| formula | space group | functional | ΔE_f [eV per atom] |
|---|---|---|---|
| Li2CuGe | F-43m | PET-OMAD-S (machine-learned potential) | -0.34 |